Computed values

compound, space group, case, functional, remark, volume per atom [Å^3/atom]
Mg2ZnO3, "I4/mmm, no. 139", -1% (100) biaxial strain, rigid-ion Morse (force field), -, 9.2
Ge3N4, "P31c, no. 159", -, r2SCAN, -, 12.5
CaPt6B2, P6/mmm, at 4.5 GPa, PET-OMAD-S (machine-learned potential), -, 15.7
TiZnGa, "P-6m2, no. 187", -, PBEsol, -, 14.8
GaAl3N2P2, P3m1, -, LDA, -, 14.9
Ba2AgIrS4, "Amm2, no. 38", superlattice with 2/2 periodicity, PET-MAD-S 1.6 (machine-learned potential), -, 25.8
V4FeNi, "P4/mmm, no. 123", -, r2SCAN, doubtful, 12.8
C2N2, "Pbca, no. 61", -, HSE06+D3, -, 17.4